Simulation summary

* a-TiCa (atomic ratio Ti:Ca = 60:40): r²SCAN (remark: a learned potential made the glass; the alloy has partly unmixed; this method failed its lab check) total thermal conductivity (T = 600 K) 7.95 W m-1 K-1
* NaInSb(0001) surface (P-3m1): the study of adsorption in HSE06+D4 (starting from r2SCAN's structures) (remark: at this coverage) HSE06-D4 E_ad of H 1.10 eV, HSE06+D4 adsorption energy difference ΔE_H* − ΔE_CO* 1.11 eV
* m-zirconia, Al–Si defect pair (AlZr–SiZr): PBE0 association energy for (Al_Zr-Si_Zr)^{×} from Al_Zr^{×} + Si_Zr^{×} (> 0 is attractive) 1.00 eV, association energy for (Al_Zr-Si_Zr)′ from Al_Zr′ + Si_Zr^{×} (> 0 is attractive) 0.87 eV
* YPd4P2 (Cmmm): r²SCAN mean atomic volume 16.0 Å3/atom
* Rh2AuAl3 (P4/mmm): r²SCAN bulk modulus B_0 184 GPa
* YPa2S3 (I4/mmm): r²SCAN mean atomic volume 20.9 Å3/atom
* SrMgRh4 (F-43m): r²SCAN density of states at the Fermi level 1.11 per eV per atom
* OsBr6Cl2 (P2_1/c): r2SCAN+rVV10 distance to the convex hull 27 meV per atom, cohesive energy 2.47 eV atom⁻¹, density 4.77 g/cm3, formation energy per atom including spin-orbit coupling -0.240 eV atom⁻¹
* Ca3Zn9Si2 (Immm): r²SCAN optical absorption per unit volume of a small spherical particle in water between 400 and 700 nm 15 μm²/μm³, optical absorption per unit volume of a small spherical particle in water between 700 and 1350 nm 4.2 μm²/μm³
* laffittite (AgHgAsS3), conduction electrons: HSE06 + spin-orbit coupling maximum power factor divided by relaxation time at 300 K 3.7 ×10¹⁰ W/(m K² s), maximum power factor divided by relaxation time at 600 K 9.4 ×10¹⁰ W/(m K² s), maximum power factor divided by relaxation time at 900 K 17 ×10¹⁰ W/(m K² s)
* Al3NAs2 (I-4m2): HSE calculated minimum direct band gap 0.982 eV
* tetragonal Y2BiO2 (103)/tetragonal InGaP2 (100) [zincblende (110)]: r2SCAN+rVV10 shortest nearest-neighbour distance across the interface 2.25 Å, dipole potential step across the interface -1.24 eV
* SmCuIn (P-62m): r²SCAN phonon energy ħω below which 50% of the resistivity ρ(77 K) arises 9.7 meV
* Pt2CuGe (Cmcm): r²SCAN electric field gradient (EFG) V_zz at copper nuclei 1.16 ×10²¹ V/m², η of the EFG at Cu 0.78, absolute value of the nuclear quadrupole coupling constant of copper 6.15 MHz, highest zero-field quadrupole resonance frequency of the Cu nuclei 3.37 MHz, electric field gradient (EFG) V_zz at germanium nuclei -5.22 ×10²¹ V/m², η of the EFG at Ge 0.25
* CaLa2Ta2N6 (I4/mmm): r²SCAN average electron effective mass 0.22 mₑ
* SmMn2Ga2 (I4/mmm): HISS (remark: not the ground state) electronic density of states near the Fermi level (within about 0.2 eV) 0.445 states/eV per atom, spin polarization near the Fermi level -7.24 %, largest on-site spin moment 4.978 μ_B